First-principles data

wurtzite gallium mononitride in P6_3mc, hexagonal, vacancy–C complex (Va_Ga–C_Ga); HSE06 (remark: another spin is within 0.1 eV); total magnetic moment in charge state +2: 2 Bohr magnetons; total magnetic moment in charge state +1: 1 Bohr magnetons
ordered Hf0.5Zr0.5O2 in Pc, monoclinic, Y–Ga complex (Y_Hf–Ga_Hf), an ordered alloy; HSE06 (remark: the host may rearrange around Ga_Hf–Y_Hf(+1)); total magnetic moment in charge state +1: 1 Bohr magnetons
monoclinic HfO2 in P21/c, In on Hf's site next to interstitial Li; HSE06 (remark: some electrons of In_Hf–Li_i(-2) may be the host's own); total magnetic moment in charge state -2: 0 Bohr magnetons
m-zirconium(IV) oxide, O–Si complex (O_i–Si_Zr); HSE06 (remark: the host may rearrange around Si_Zr–O_i(+2)); total magnetic moment in charge state +2: 0 Bohr magnetons
sapphire (aluminum(III) oxide), La–C complex (La_Al–C_Al); HSE06 (remark: C_Al–La_Al(+3) may not be converged; the host may rearrange around C_Al–La_Al(+3); another spin is within 0.1 eV); total magnetic moment in charge state +3: 0 Bohr magnetons
beta-carborundum, O on the C site; HSE06; total magnetic moment in charge state +2: 0 Bohr magnetons; total magnetic moment in charge state +1: 1 Bohr magnetons; total magnetic moment in charge state 0: 0 Bohr magnetons